formula  symmetry  functional  result
Rb2SrCd2S4  C2/m  r²SCAN+rVV10  Vzz at the Rb nucleus -0.44 ×10²¹ V/m²; Rb quadrupolar asymmetry parameter ηQ 0.20; Rb quadrupolar coupling constant CQ (absolute value) 1.41 MHz; highest pure quadrupole resonance frequency of rubidium 0.708 MHz; Vzz at the Sr nucleus 8.00 ×10²¹ V/m²; Sr quadrupolar asymmetry parameter ηQ 0.18
Na2Cr2USe6  C2/m  DFT-r2SCAN  Vzz at the Na nucleus -0.44 ×10²¹ V/m²; Na quadrupolar asymmetry parameter ηQ 0.28; Na quadrupolar coupling constant CQ (absolute value) 1.12 MHz; highest pure quadrupole resonance frequency of sodium 0.567 MHz; Vzz at the Cr nucleus -0.66 ×10²¹ V/m²; Cr quadrupolar asymmetry parameter ηQ 0.08
Zr2Co5GaB2  P4/mbm  DFT-r2SCAN  Vzz at the Zr nucleus -7.52 ×10²¹ V/m²; Zr quadrupolar asymmetry parameter ηQ 0.53; Zr quadrupolar coupling constant CQ (absolute value) 32.0 MHz; highest pure quadrupole resonance frequency of zirconium 9.15 MHz; Vzz at the Ga nucleus 4.44 ×10²¹ V/m²; Ga quadrupolar asymmetry parameter ηQ 0.00
ordered CuIn0.5Ga0.5Se2  I-42m  DFT-r2SCAN  Vzz at the Se nucleus -17.1 ×10²¹ V/m²; Se quadrupolar asymmetry parameter ηQ 0.66
Hf2VPt9  P4/mmm  DFT-r2SCAN  Vzz at the V nucleus 0.79 ×10²¹ V/m²; V quadrupolar asymmetry parameter ηQ 0.00; V quadrupolar coupling constant CQ (absolute value) 0.995 MHz; highest pure quadrupole resonance frequency of vanadium 0.213 MHz
Rh8GeSb2  Immm  DFT-r2SCAN  Vzz at the Ge nucleus 3.83 ×10²¹ V/m²; Ge quadrupolar asymmetry parameter ηQ 0.79; Ge quadrupolar coupling constant CQ (absolute value) 18.1 MHz; highest pure quadrupole resonance frequency of germanium 2.86 MHz; Vzz at the Sb nucleus -10.3 ×10²¹ V/m²; Sb quadrupolar asymmetry parameter ηQ 0.68
MgHf2Nb3N6  C2/m  DFT-r2SCAN  Vzz at the Mg nucleus -0.38 ×10²¹ V/m²; Mg quadrupolar asymmetry parameter ηQ 0.88; Mg quadrupolar coupling constant CQ (absolute value) 1.81 MHz; highest pure quadrupole resonance frequency of magnesium 0.487 MHz; Vzz at the Hf nucleus -2.84 ×10²¹ V/m²; Hf quadrupolar asymmetry parameter ηQ 0.88
CrSBr  Pmmn  r²SCAN+rVV10  Vzz at the Cr nucleus 1.64 ×10²¹ V/m²; Cr quadrupolar asymmetry parameter ηQ 0.57; Cr quadrupolar coupling constant CQ (absolute value) 5.95 MHz; highest pure quadrupole resonance frequency of chromium 3.13 MHz; Vzz at the S nucleus -2.17 ×10²¹ V/m²; S quadrupolar asymmetry parameter ηQ 0.78
La2H2ICl3  P3m1  r²SCAN+rVV10  Vzz at the I nucleus 7.99 ×10²¹ V/m²; I quadrupolar asymmetry parameter ηQ 0.00; I quadrupolar coupling constant CQ (absolute value) 133 MHz; highest pure quadrupole resonance frequency of iodine 39.9 MHz
Ho5Zr3Ni16As12  P-62m  DFT-r2SCAN  Vzz at the Zr nucleus -4.20 ×10²¹ V/m²; Zr quadrupolar asymmetry parameter ηQ 0.45; Zr quadrupolar coupling constant CQ (absolute value) 17.9 MHz; highest pure quadrupole resonance frequency of zirconium 5.17 MHz
VO(AsO4) (vanadyl arsenate)  Cc  DFT-r2SCAN  Vzz at the V nucleus 1.58 ×10²¹ V/m²; V quadrupolar asymmetry parameter ηQ 0.92; V quadrupolar coupling constant CQ (absolute value) 1.99 MHz; highest pure quadrupole resonance frequency of vanadium 0.388 MHz; Vzz at the As nucleus -3.35 ×10²¹ V/m²; As quadrupolar asymmetry parameter ηQ 0.79
cotunnite-type PbBr2  Pnma  r²SCAN+rVV10  Vzz at the Pb nucleus 4.71 ×10²¹ V/m²; Pb quadrupolar asymmetry parameter ηQ 0.80
CaAgIn6  P4/mmm  DFT-r2SCAN  Vzz at the Ca nucleus 0.89 ×10²¹ V/m²; Ca quadrupolar asymmetry parameter ηQ 0.00; Ca quadrupolar coupling constant CQ (absolute value) 0.874 MHz; highest pure quadrupole resonance frequency of calcium 0.187 MHz; Vzz at the Ag nucleus 0.66 ×10²¹ V/m²; Ag quadrupolar asymmetry parameter ηQ 0.00
TiCuZnIn  Pmmm  DFT-r2SCAN  Vzz at the Ti nucleus -0.75 ×10²¹ V/m²; Ti quadrupolar asymmetry parameter ηQ 0.42; Ti quadrupolar coupling constant CQ (absolute value) 4.48 MHz; highest pure quadrupole resonance frequency of titanium 0.944 MHz; Vzz at the Cu nucleus 1.92 ×10²¹ V/m²; Cu quadrupolar asymmetry parameter ηQ 0.36
Rh2Ir  Immm  DFT-r2SCAN  Vzz at the Rh nucleus -0.42 ×10²¹ V/m²
Fr2RbScBr6  Fm-3m  r²SCAN+rVV10  Vzz at the Fr nucleus 0.00 ×10²¹ V/m²; Vzz at the Rb nucleus 0.00 ×10²¹ V/m²; Vzz at the Sc nucleus 0.00 ×10²¹ V/m²; Vzz at the Br nucleus 9.79 ×10²¹ V/m²; Br quadrupolar asymmetry parameter ηQ 0.00; Br quadrupolar coupling constant CQ (absolute value) 73.1 MHz
LaNi2AsN  Cmcm  DFT-r2SCAN  Vzz at the N nucleus 4.56 ×10²¹ V/m²; N quadrupolar asymmetry parameter ηQ 0.41; N quadrupolar coupling constant CQ (absolute value) 2.26 MHz; highest pure quadrupole resonance frequency of nitrogen 1.92 MHz
Ca2Ni4AlSn3  P-4m2  DFT-r2SCAN  Vzz at the Ca nucleus 0.72 ×10²¹ V/m²; Ca quadrupolar asymmetry parameter ηQ 0.56; Ca quadrupolar coupling constant CQ (absolute value) 0.709 MHz; highest pure quadrupole resonance frequency of calcium 0.147 MHz; Vzz at the Al nucleus -0.78 ×10²¹ V/m²; Al quadrupolar asymmetry parameter ηQ 0.00
BaAu2GeS4  C222_1  DFT-r2SCAN  Vzz at the Ba nucleus 7.05 ×10²¹ V/m²; Ba quadrupolar asymmetry parameter ηQ 0.21; Ba quadrupolar coupling constant CQ (absolute value) 40.2 MHz; highest pure quadrupole resonance frequency of barium 20.2 MHz; Vzz at the Ge nucleus 1.02 ×10²¹ V/m²
VMn2Co5  I4/mmm  DFT-r2SCAN  Vzz at the V nucleus 0.57 ×10²¹ V/m²; V quadrupolar asymmetry parameter ηQ 0.00; V quadrupolar coupling constant CQ (absolute value) 0.718 MHz; highest pure quadrupole resonance frequency of vanadium 0.154 MHz; Vzz at the Mn nucleus 0.64 ×10²¹ V/m²; Mn quadrupolar asymmetry parameter ηQ 0.00
Na2LaScTe4  P2/m  r²SCAN+rVV10  Vzz at the La nucleus -1.99 ×10²¹ V/m²; La quadrupolar asymmetry parameter ηQ 0.89; La quadrupolar coupling constant CQ (absolute value) 9.91 MHz; highest pure quadrupole resonance frequency of lanthanum 1.94 MHz; Vzz at the Sc nucleus -0.47 ×10²¹ V/m²; Sc quadrupolar asymmetry parameter ηQ 0.90
Li3TeS3Br  R3m  DFT-r2SCAN  Vzz at the S nucleus 21.7 ×10²¹ V/m²; S quadrupolar asymmetry parameter ηQ 0.08; S quadrupolar coupling constant CQ (absolute value) 36.4 MHz; highest pure quadrupole resonance frequency of sulfur 18.2 MHz; Vzz at the Br nucleus -4.45 ×10²¹ V/m²; Br quadrupolar asymmetry parameter ηQ 0.00
Ca2Mg2Al15  R-3m  DFT-r2SCAN  Vzz at the Ca nucleus 0.72 ×10²¹ V/m²; Ca quadrupolar asymmetry parameter ηQ 0.00; Ca quadrupolar coupling constant CQ (absolute value) 0.709 MHz; highest pure quadrupole resonance frequency of calcium 0.152 MHz; Vzz at the Mg nucleus 0.20 ×10²¹ V/m²; Mg quadrupolar asymmetry parameter ηQ 0.00
Ca2Bi  P4/nmm  r²SCAN+rVV10  Vzz at the Bi nucleus 3.54 ×10²¹ V/m²; Bi quadrupolar asymmetry parameter ηQ 0.00; Bi quadrupolar coupling constant CQ (absolute value) 36.1 MHz; highest pure quadrupole resonance frequency of bismuth 6.01 MHz
HfZrTiNi4As4  Pm  DFT-r2SCAN  Vzz at the Hf nucleus -13.9 ×10²¹ V/m²; Hf quadrupolar asymmetry parameter ηQ 0.93; Hf quadrupolar coupling constant CQ (absolute value) 1132 MHz; highest pure quadrupole resonance frequency of hafnium 220 MHz; Vzz at the Zr nucleus -2.83 ×10²¹ V/m²; Zr quadrupolar asymmetry parameter ηQ 0.52
Zr6In5Sn  Immm  DFT-r2SCAN  Vzz at the Sn nucleus -16.6 ×10²¹ V/m²; Sn quadrupolar asymmetry parameter ηQ 0.10
La2Ni4Si3P  P4mm  DFT-r2SCAN  Vzz at the P nucleus 5.08 ×10²¹ V/m²; P quadrupolar asymmetry parameter ηQ 0.00
CsNa2InBr6  R3  r²SCAN+rVV10  Vzz at the Cs nucleus 7.42 ×10²¹ V/m²; Cs quadrupolar asymmetry parameter ηQ 0.00; Cs quadrupolar coupling constant CQ (absolute value) 0.615 MHz; highest pure quadrupole resonance frequency of cesium 0.132 MHz; Vzz at the In nucleus -1.27 ×10²¹ V/m²; In quadrupolar asymmetry parameter ηQ 0.00
Mg2Au3Al2  C2/m  DFT-r2SCAN  Vzz at the Mg nucleus 1.23 ×10²¹ V/m²; Mg quadrupolar asymmetry parameter ηQ 0.02; Mg quadrupolar coupling constant CQ (absolute value) 5.93 MHz; highest pure quadrupole resonance frequency of magnesium 1.78 MHz; Vzz at the Al nucleus -1.60 ×10²¹ V/m²; Al quadrupolar asymmetry parameter ηQ 0.03
NaC3H2O3N3·H2O  P-1  r²SCAN+rVV10  Vzz at the Na nucleus -0.32 ×10²¹ V/m²; Na quadrupolar asymmetry parameter ηQ 0.69; Na quadrupolar coupling constant CQ (absolute value) 0.806 MHz; highest pure quadrupole resonance frequency of sodium 0.433 MHz
La4Pt3Te  P63/mmc  DFT-r2SCAN  Vzz at the Te nucleus 6.06 ×10²¹ V/m²; Te quadrupolar asymmetry parameter ηQ 0.00
YIn3Te6  P2_1/m  r²SCAN+rVV10  Vzz at the Y nucleus 2.30 ×10²¹ V/m²; Y quadrupolar asymmetry parameter ηQ 0.57